Crystal & Symmetry & Functional & Result \\
\hline
NaCuZnIn$_{2}$Te$_{5}$ & P2$_{1}$2$_{1}$2$_{1}$, No. 19 & r2SCAN & net moment per formula unit 0.00 μB \\
TiH & F$\bar{4}$3m, No. 216 & r2SCAN+rVV10 & magnetic moment 0.00 μB per formula unit \\